{"compound": "GeSiO4", "space_group": "C2/c", "method": "DFT-HSE06", "cell volume [Å³]": 594.2, "number of atoms in the cell": 48, "volume per atom [Å³]": 12.38}
{"compound": "HfCo2", "space_group": "Fd-3m", "method": "AM05", "remark": "doubtful", "cell volume (Z = 8) [Å³]": 310.9}
{"compound": "YIn2", "space_group": "Cmmm", "method": "DFT-r2SCAN", "unit cell volume [Å³]": 304.2, "number of atoms in the cell": 12, "volume per atom [Å³]": 25.35}
{"compound": "Sr2TiZrSe6", "space_group": "P4/mmm", "method": "MACE-MPA-0 (machine-learned potential)", "cell volume [Å³]": 272.7, "number of formula units Z": 1, "volume per atom [Å³]": 27.27}
{"compound": "Sc4InS2", "space_group": "Cmcm", "method": "DFT-r2SCAN", "cell volume V (Z = 4) [Å³]": 576.5, "volume per atom [Å³]": 20.59}
{"compound": "BAl3Sb4", "space_group": "Pmm2", "method": "PET-MAD-S 1.6 (machine-learned potential)", "cell volume (Z = 1) [Å³]": 209.2}
{"compound": "Ge5Si3", "space_group": "R3m", "method": "DFT (LDA)", "volume of the unit cell (hexagonal axes, 24 atoms) [Å³]": 518.2}
{"compound": "MgBe3GeN4", "space_group": "P3m1", "method": "DFT-r2SCAN", "conventional cell volume (9 atoms) [Å³]": 75.96}